Cu2WTe4 (space group I-42m) by r2SCAN+rVV10 -> magnetic moment 0.0 μ_B/atom
Pt3AgSn6 (space group I4/mmm) by DFT-r2SCAN -> magnetic moment 0.0 μ_B/atom
Fe14NiRh (space group Cmmm) by DFT-r2SCAN -> magnetic moment 2.5 μ_B/atom
V2FeGaN (space group P4/mmm) by PBEsol+SOC -> magnetic moment 0.3 μ_B/atom